Compound  Space group  Functional  Result
TcNiCl$_6$  R$\bar{3}$, No. 148  r2SCAN+rVV10  volume of the unit cell (hexagonal axes) 489.6 Å³; number of formula units Z 3
Pt$_3$Si$_2$  Cmcm, No. 63  r2SCAN  volume of the unit cell 299.8 Å³; number of atoms in the cell 20